DFT results

Formula; Space group; Functional; Remark; Result
Sr₃Ga₂Ge₄; #12; r²SCAN; -; formation enthalpy -0.59 eV/atom
V₄CrNi; #123; PBEsol; -; lowest zone-center optical phonon frequency (negative if imaginary) 108.3 cm-1
P4mm BaTiO₃(100) on I-42m Cu₂CdGeTe₄(001); -; r2SCAN+rVV10; -; shortest distance across the interface 1.92 Å
La3NiGa3; C2/m; r²SCAN; elastically unstable; calculated density 6.58 g/cc